Calculated properties

Y<sub>6</sub>P<sub>2</sub>Te<sub>3</sub>S (C2/m); r2SCAN+rVV10; density of states at the Fermi level 0.37 per eV per atom